DFT results

TaFeGa (Imma) | r2SCAN | permittivity at 633 nm (ε1): 0.88 | permittivity at 633 nm (ε2): 21